Simulation summary

intermetallic TiPt2Ni (P4/mmm) was studied in optPBE-vdW, where its formation enthalpy equals -0.8 eV atom⁻¹.

Within DFT-r2SCAN, Hf5Ga3B (hafnium gallium boride) (P63/mcm) is found to have a N(E_F) of 0.53 per eV per atom.

An Al-on-S antisite defect in chalcopyrite copper aluminum disulfide (growth conditions giving the lowest defect formation energy) was studied in r2SCAN with HSE06 band edges, where its formation energy (charge +2, Fermi level at VBM) equals 2.63 eV, its formation energy (charge +1, Fermi level at VBM) equals 3.18 eV, its formation energy (charge 0, Fermi level at VBM) equals 4.66 eV, its formation energy (charge -1, Fermi level at VBM) equals 7.02 eV, its formation energy (charge -2, Fermi level at VBM) equals 10.06 eV and its formation energy (charge -3, Fermi level at VBM) equals 13.98 eV.

Within r2SCAN+U, a neutral vacancy on the O sublattice in brownmillerite dicalcium ferrite (O-rich chemical potential, lattice site 4c, frac. coords. [0.4, 0.25, 0.87]) is found to have a ΔM_net of 0.0 μ_B.

intermetallic Hf4Fe2Sn5 (P2/m) was studied in DFT-r2SCAN, where its elastic shear modulus equals 45.7 GPa, its Young modulus equals 119 GPa, its Poisson's ratio equals 0.30, its density equals 10.6 g/cm³, its B equals 100 GPa and its universal elastic anisotropy index equals 0.15.

An Al-on-Si antisite defect in Al2SiO5 (Pnnm) (growth conditions giving the lowest defect formation energy) was studied in r2SCAN with HSE06 band edges, where its defect formation energy with E_F halfway between the VBM and CBM equals 0.05 eV.

Within PBEsol+DMFT at 600 K with a fixed double counting, paramagnetic, LiMnC (lithium manganese carbide) (P4/nmm) (double counting: fixed, bands: pbesol, kelvin: 600) is found to have a PM-state E_gap (DMFT) of 0.0 eV, a m*/m_DFT from DMFT of 2.46, a Sommerfeld coefficient γ per formula unit from DMFT of 20.1 mJ/(mol K²), a largest long-lived local moment along one axis in paramagnetic DMFT of 1.00 μ_B and a maximum instantaneous local moment along a single axis (DMFT) of 2.14 μ_B.

Within r2SCAN+rVV10, TlBiSe4 (thallium bismuth selenide) (P4/nbm) is found to have a volume of 27 Å³ per atom.

Within DFT-r2SCAN, CaYAl6 (Pmm2) is found to have an electric field gradient V_zz at Ca of -0.58 ×10²¹ V/m², a quadrupole asymmetry parameter for calcium of 0.20, a magnitude of C_Q(Ca) of 0.571 MHz, a highest ν_NQR(Ca) of 0.122 MHz, an electric field gradient V_zz at Y of 1.29 ×10²¹ V/m² and a quadrupole asymmetry parameter for yttrium of 0.28.

Within r2SCAN+rVV10, Cs2CuCrS4 (cesium copper chromium sulfide) (C2/c) is found to have a hole effective mass at 11° from [101] of 2.0 m₀, a hole effective mass at 7° from [10−1] of 5.5 m₀ and a hole effective mass along b of 14 m₀.

YbAgMo2O8 (I-4) was studied in DFT-r2SCAN, where its ΔE_hull equals 0.0 meV/atom, its cohesion energy equals 5.47 eV atom⁻¹, its density equals 6.61 g/cm³ and its formation energy with SOC equals -2.238 eV atom⁻¹.

Within rSCAN, intermetallic Pt4Al3Ga (Im-3m) is found to have a calculated bandgap energy of 0.0 eV.

Within DFT-HSE06, ZnFeSn2O6 (zinc iron tin oxide) (P1) is found to have a calculated E_g (direct) of 1.15 eV and a calculated energy gap including spin-orbit interaction of 1.15 eV.

infinite-layer SrFeO2 (P4/mmm) was studied in r2SCAN+U, where its Sr RMS displacement per axis at 0 K equals 0.039 Å, its Fe RMS displacement per axis at 0 K equals 0.040 Å and its O RMS displacement per axis at 0 K equals 0.060 Å.

M-type gadolinium tantalate (C2/c) was studied in DFT-r2SCAN, where its ⟨μ_spin(Gd)⟩ including induced moments equals 7 μ_B.

Within MACE-MPA-0 (machine-learned potential), Sn substituting for Zr in ZrO2 (P42/nmc) (1 in 16) is found to have a substitutional energy of 5.3 eV.

ScZrN2 (C2/m) was studied in DFT-HSE06, where its electronic DOS in a window of about ±0.4 eV centered on the Fermi energy equals 0.183 states/eV per atom.

Within DFT-r2SCAN, YIrPdSi2 (yttrium iridium palladium silicide) (I-4m2) is found to have a C_abs/V of a small sphere in water (400–700 nm) of 22 μm²/μm³ and a C_abs/V of a small sphere in water (700–1350 nm) of 5.0 μm²/μm³.

monolayer WSe2 on AuIn2(111) was studied in r2SCAN+rVV10 with HSE06 band edges (remark: this method failed a lab check: a barrier's change between two contacts, against spectra), where its electron injection barrier equals 0.760 eV and its hole injection barrier equals 0.989 eV.

Within DFT-r2SCAN, Cu3P8S6Cl3 (Pnma) is found to have a volume of 24 Å³ per atom.

Within DFT-r2SCAN, a self-trapped electron in Cu2MgSiTeSe3 (Cm) (remark: no self-trapped carrier was found) is found to have an energy gain upon self-trapping of 0.00 eV.

Within r2SCAN with HSE06 band edges, Dy on Li's site in Li8Ta2O9 (P-1) (site 2i at 0.29 0.63 0.05, in the growth that favours it most) (remark: further charges may be stable) is found to have a formation energy (charge +2, Fermi level at VBM) of -6.60 eV, a formation energy (charge +1, Fermi level at VBM) of -1.87 eV and a formation energy (charge 0, Fermi level at VBM) of 3.18 eV.

Electrons as charge carriers in PdS2 (palladium disulfide) (C2/m) was studied in r2SCAN+SOC (remark: The undoped crystal's own electrons and holes change the coefficient by 10 μV/K or more up to 10¹⁹ per cm³ at 300 K, up to 10²⁰ at 600 K and up to 10²⁰ at 900 K, and the second set's often at heavier doping and lower temperature too. Those values hang on the gap, and on giving electrons and holes the same relaxation time. r2SCAN usually makes a gap too narrow. HSE06 gives these bands a gap of 0.84 eV), where its absolute Seebeck coefficient S(T = 300 K) at doping level N = 1e+18 cm⁻³ equals -213 uV/K, its absolute Seebeck coefficient S(T = 300 K) at doping level N = 1e+19 cm⁻³ equals -318 uV/K, its absolute Seebeck coefficient S(T = 300 K) at doping level N = 1e+20 cm⁻³ equals -170 uV/K and its absolute Seebeck coefficient S(T = 300 K) at doping level N = 1e+21 cm⁻³ equals -61 uV/K.

Within SevenNet-0 (machine-learned potential), intermetallic RbCsAuBi (Ama2) is found to have a volume of 43 Å³ per atom.

Within PET-OMat-S (machine-learned potential), Y3FeZn2 (P4/mmm) is found to have a C44 of 10.47 GPa, a Voigt-Reuss-Hill Poisson ratio ν_VRH of 0.325, an isotropic aggregate V_P of 3.447 km/s, an aggregate shear-wave velocity V_S of 1.755 km/s and a Debye temperature from elastic constants of 209.9 K.

MgHgS2 (magnesium mercury sulfide) (R3m) (at 4 GPa) was studied in DFT-r2SCAN, where its length of lattice vector a equals 4.030 Å, its lattice constant c equals 19.53 Å, its density equals 5.242 g/cm³, its nearest-neighbor distance averaged over all atoms equals 2.431 Å, its shortest Hg–neighbor distance in the first coordination shell equals 2.510 Å and its largest Hg–ligand distance in the first coordination shell equals 2.515 Å.

Within DFT-r2SCAN, Zr2AlSi3 (Amm2) is found to have an ω_p of 3.45 eV, an rms band velocity at the Fermi level of 5.46 ×10⁵ m/s, a figure of merit ρ_0λ of 24.4 ×10⁻¹⁶ Ω m², a minimum plasma frequency of 2.60 eV, a maximum Drude plasma frequency of 4.49 eV and a ρλ product along the best axis of 15.9 ×10⁻¹⁶ Ω m².

Within r2SCAN+SOC, p-type transport in GaAlSb2 (gallium aluminum antimonide) (I-42d) (remark: The undoped crystal's own electrons and holes change the coefficient by 10 μV/K or more up to 10¹⁸ per cm³ at 900 K, and the second set's often at heavier doping and lower temperature too. Those values hang on the gap, and on giving electrons and holes the same relaxation time. r2SCAN usually makes a gap too narrow. HSE06 gives these bands a gap of 1.23 eV) is found to have a maximum power factor per unit relaxation time (PF/τ) for Seebeck magnitudes ≥ 100 μV/K at 600 K of 16 ×10¹⁰ W/(m K² s) and a maximum power factor per unit relaxation time (PF/τ) for Seebeck magnitudes ≥ 100 μV/K at 900 K of 34 ×10¹⁰ W/(m K² s).

Within HSE06+SOC, electrons as charge carriers in CaMgSi (calcium magnesium silicide) (Pnma) is found to have an absolute Seebeck coefficient S(T = 600 K) at doping level N = 1e+19 cm⁻³ of -347 uV/K, an absolute Seebeck coefficient S(T = 600 K) at doping level N = 1e+20 cm⁻³ of -232 uV/K and an absolute Seebeck coefficient S(T = 600 K) at doping level N = 1e+21 cm⁻³ of -87 uV/K.

Within DFT-r2SCAN, intermetallic Ti4RuAg (P4/mmm) is found to have a compression modulus of 141 GPa.

Within r2SCAN with HSE06 band edges, a Co-for-Hf substitution in Hf3N4 (hafnium(IV) nitride) (C2/m) (Wyck. 4i, x/a = 0.23, y/b = 0, z/c = 0.73) (remark: further charges may be stable) is found to have a ZPL energy for electron capture by the 0 charge state of 1.02 eV, a Franck-Condon shift d_FC for capture of an electron by a center of charge 0 of 0.42 eV, a mean phonon energy ħω for electron capture at q = 0 of 60 meV, a S (Huang–Rhys, lower bound) for e⁻ capture at q = 0 of 6.9, a classical barrier for electron capture by multiphonon emission at a center of charge 0 of 0.22 eV and an E_em (radiative e⁻ capture, initial charge 0) of 0.60 eV.

La3AsO3 (C2/m) (at 300 K) was studied in DFT-r2SCAN, where its median group velocity v_g of the heat carriers in the direction of maximum thermal conductivity equals 1.6 km/s and its median phonon scattering time for heat-carrying modes in the direction of best heat conduction equals 5.6 ps.